{"compound": "KBiW2O8", "space_group": "C2/c", "system": "at 300 K", "method": "DFT (r2SCAN)", "lattice thermal conductivity [W m-1 K-1]": 1.5, "lattice thermal conductivity κl in the absence of isotopic disorder [W m-1 K-1]": 1.5, "κL at 100 nm grain size [W m-1 K-1]": 1.4, "thermal diffusivity of the lattice [mm²/s]": 0.63, "isochoric volumetric heat capacity [MJ/(m³ K)]": 2.32, "heat-capacity-weighted anharmonic phonon linewidth as a percentage of frequency": 3.3}